First-principles data

IrPtRh2 [P4/mmm] by r2SCAN → compression modulus 301 GPa
HfZr2Fe2Pd2As4 [Pm] by r2SCAN (remark: metallic, and in good metals electrons carry most of the heat) → bulk/shear modulus ratio 2.04, longitudinal acoustic velocity 4.90 km/s, transverse sound velocity 2.67 km/s, average sound speed v_avg 2.97 km/s, Debye temperature 341 K, κL,min 0.84 W/mK
Hg2Cu2S3Te [Cm] by r2SCAN → calculated density 6.756 g/cm³, mean NN distance 2.355 Å, lattice constant a 13.63 Å, lattice constant b 3.960 Å, lattice constant c 6.945 Å, conventional unit cell angle β 99.46 degrees
silver(100)/Rb2PtC2(10-10) interface by r²SCAN+rVV10 with HSE06 band edges (remark: this method failed a lab check: a barrier's change between two metals on one substrate) → Ec − EF at the interface 1.36 eV, EF − Ev at the interface 0.124 eV
AlHf2Ni2Sb [I-42d] by r²SCAN + SOC (remark: The undoped crystal's own electrons and holes change the coefficient by 10 μV/K or more up to 10¹⁹ per cm³ at 600 K and up to 10²⁰ at 900 K, and the second set's often at heavier doping and lower temperature too. Those values, of which some even have their sign reversed, hang on the gap, and on giving electrons and holes the same relaxation time. HSE06 gives these bands a gap of 0.59 eV) → thermopower S (undoped, T = 300 K) -429 μV K⁻¹, thermopower S (undoped, T = 600 K) -307 μV K⁻¹, thermopower S (undoped, T = 900 K) -263 μV K⁻¹
alpha-IrLi2O3 by HSE06+D3 (remark: in its own antiferromagnetic order) → magnetization M 0.00 μ_B/atom
O12Sc4Zr3 [P-1], (112) surface by r²SCAN+rVV10 → surface electron affinity at the semilocal level 2.37 eV, surface ionization energy (IE) calculated with a semilocal XC functional 7.00 eV
In2Ta3Ti3 [I4mm] by r²SCAN+SOC → mean density of states in a window of roughly ±0.2 eV centred on EF 0.732 states/eV per atom
silver subfluoride (Ag2F) by r2SCAN → ρph(300 K) along the best-conducting direction (r2SCAN, SOC-corrected where applicable) 10.87 uOhm cm
AlScZn2 [Cmcm] by r2SCAN → average Sc Bader charge 1.40 e, average Zn Bader charge -0.76 e, average Al Bader charge 0.11 e
Mn9Te8 [P1] by r²SCAN+rVV10 → hull distance 120 meV atom⁻¹, crystal binding energy relative to isolated atoms 3.43 eV per atom, calculated density 6.01 g/cm³, E_form (SOC) -0.406 eV per atom
D023 MnPd3, +2% (100) biaxial strain by r2SCAN → magnetization M 1.24 μ_B/atom
GeIr8 [I4/mmm] by SevenNet-l3i5 (machine-learned potential) → compression modulus 343 GPa
Ca2IrZn [Amm2] by r2SCAN → density of states at the Fermi level with spin-orbit coupling 0.42 per eV per atom, cohesive energy with SOC 3.37 eV per atom
Cr2MgS4 [C2/m] by r²SCAN+rVV10 → magnetization M 0.00 μ_B/atom
BaLaO6SrW [P-1] by r²SCAN+U → root mean square displacement (RMSD) of La along the crystallographic a axis at 298 K 0.079 Å, rms vibrational amplitude of La in the b direction at 298 K 0.075 Å, u_rms of La along c at 298 K 0.076 Å, root mean square displacement (RMSD) of W along the crystallographic a axis at 298 K 0.063 Å, rms vibrational amplitude of W in the b direction at 298 K 0.061 Å, u_rms of W along c at 298 K 0.063 Å